Q: What does PBEsol give for RaBaCu4As4 in Cmmm (wavelength: 633, thickness: 10)?
A: The lowest of the three principal plasma energies is 3.46 eV, the ratio of the two largest principal plasma energies (smaller/larger) is 1, the energy width ΔE of the transparent range above the lowest plasmon resonance is 0.00 eV, the optical reflectivity at a wavelength of 633 nm is 37 %, the plasmonic quality factor −ε1/ε2 at 633 nm is 0.00 and the CIE L* is 66.

Task: estimate the r2SCAN result for half-Heusler MgCuSn.
Answer: lowest of the three principal plasma energies 7.10 eV, flat-surface solar absorptance 32 %, plasmonic quality factor −ε1/ε2 at 633 nm 1.13, optical reflectivity at a wavelength of 633 nm 52 %, visible light transmission (VLT) at 10 nm film thickness 69 % and polarization contrast in reflectance at 633 nm 0 points

Q: What does r2SCAN give for MgRhSb in F-43m?
A: The lowest of the three principal plasma energies is 6.67 eV, the flat-surface solar absorptance is 33 % and the visible light transmission (VLT) at 200 nm film thickness is 0.0 %.

Q: What does PBEsol give for scandium(II) iodide in P-3m1 (wavelength: 633, thickness: 10)?
A: The lowest of the three principal plasma energies is 0.80 eV, the energy width ΔE of the transparent range above the lowest plasmon resonance is 1.20 eV, the optical reflectivity at a wavelength of 633 nm is 9 %, the plasmonic quality factor −ε1/ε2 at 633 nm is 0.00, the CIE L* is 43 and the color coordinate a* is 1.

Task: estimate the r2SCAN result for LiTlI in P4/nmm (wavelength: 633, thickness: 10).
Answer: lowest of the three principal plasma energies 0.03 eV, energy width ΔE of the transparent range above the lowest plasmon resonance 0.00 eV, optical reflectivity at a wavelength of 633 nm 54 %, plasmonic quality factor −ε1/ε2 at 633 nm 0.00, CIE L* 72 and color coordinate a* 18

Q: What does r2SCAN+rVV10 give for CsMgPo3 in Cmcm?
A: The lowest of the three principal plasma energies is 0.32 eV, the flat-surface solar absorptance is 38 %, the plasmonic quality factor −ε1/ε2 at 555 nm is 1.05, the optical reflectivity at a wavelength of 555 nm is 65 %, the visible light transmission (VLT) at 10 nm film thickness is 75 % and the polarization contrast in reflectance at 555 nm is 61 points.

Task: estimate the PBEsol result for NiSiTe in F-43m (wavelength: 633, thickness: 10).
Answer: lowest of the three principal plasma energies 2.26 eV, ratio of the two largest principal plasma energies (smaller/larger) 1, optical reflectivity at a wavelength of 633 nm 68 %, plasmonic quality factor −ε1/ε2 at 633 nm 0.34, CIE L* 85 and color coordinate a* -1

Q: What does PBEsol give for SrCa3Pd in P4/mmm (wavelength: 633, thickness: 10)?
A: The lowest of the three principal plasma energies is 3.22 eV, the optical reflectivity at a wavelength of 633 nm is 71 %, the plasmonic quality factor −ε1/ε2 at 633 nm is 1.50, the CIE L* is 83, the color coordinate a* is 2 and the b* value is 9.